First-principles data

Task: estimate the hybrid DFT (HSE06) result for the vacancy–Al complex (V_Zn–Al_Zn) in wurtzite ZnO (space group P6_3mc).
Answer: total magnetic moment in charge state +1 2 μB, total magnetic moment in charge state 0 1 μB and total magnetic moment in charge state -1 0 μB

Q: What does hybrid DFT (HSE06) give for a vacancy of Ge next to interstitial Li in diamond-cubic Ge (space group Fd-3m) (remark: the atom fills the vacancy; another spin is within 0.1 eV)?
A: The total magnetic moment in charge state 0 is 1 μB and the total magnetic moment in charge state -1 is 2 μB.

Q: What does hybrid DFT (HSE06) give for B on Ga's site next to a vacancy of Ga in zinc-blende GaAs (space group F-43m) (remark: B_Ga–v_Ga can rearrange into a lower defect)?
A: The total magnetic moment in charge state -1 is 2 μB, the total magnetic moment in charge state -2 is 1 μB and the total magnetic moment in charge state -3 is 0 μB.

Task: estimate the hybrid DFT (HSE06) result for the As–As complex (As_Si–As_Si) in 4H-SiC (remark: a level of As_Si–As_Si(0) may be missing).
Answer: total magnetic moment in charge state 0 0 μB

Q: What does hybrid DFT (HSE06) give for C incorporated on the O sublattice (C_O) in hexagonal La2O3 (remark: the host may rearrange around C_O(+6); C_O(+6) may not be converged)?
A: The total magnetic moment in charge state +6 is 0 μB.

Q: What does hybrid DFT (HSE06) give for the Zn–N complex (Zn_Ga–N_O) in monoclinic ZnGaInO4 (space group P2/m) (ordered alloy phase) (remark: N_O–Zn_Ga(+3) may not be converged)?
A: The total magnetic moment in charge state +3 is 1 μB.

Task: estimate the hybrid DFT (HSE06) result for the Y–F complex (Y_Zr–F_O) in monoclinic ZrO2.
Answer: total magnetic moment in charge state +1 1 μB, total magnetic moment in charge state 0 0 μB and total magnetic moment in charge state -1 1 μB

Task: estimate the hybrid DFT (HSE06) result for the Hf–C complex (Hf_Si–C_Si) in β-Si3N4.
Answer: total magnetic moment in charge state +1 1 μB, total magnetic moment in charge state 0 0 μB, total magnetic moment in charge state -1 1 μB, total magnetic moment in charge state -2 0 μB and total magnetic moment in charge state -3 1 μB

Q: What does hybrid DFT (HSE06) give for a N substitutional (N_Si) in c-Si?
A: The total magnetic moment in charge state +1 is 0 μB, the total magnetic moment in charge state 0 is 1 μB and the total magnetic moment in charge state -1 is 0 μB.

Task: estimate the hybrid DFT (HSE06) result for O on P's site next to Si on Ga's site in zinc-blende GaP (space group F-43m) (remark: O_P–Si_Ga(-2) has rearranged away from the named sites).
Answer: total magnetic moment in charge state -2 0 μB